[DFT-PBEsol] monoclinic SrVO3 (strontium vanadium oxide) (space group P21/m): unit cell volume = 148.9 Å³, number of formula units Z = 2